r2SCAN gives Zr6RhPt [I4/mmm] a K0 of 123 GPa.
r2SCAN gives tetragonal TaW2 [I4/mmm, No. 139] a K0 of 280 GPa.
r2SCAN predicts that tetragonal PdRhZn2 [P4/mmm, No. 123] has a K0 of 180 GPa.
HSE06 predicts that PdCuIn4 [P4/mmm] has a K0 of 72 GPa.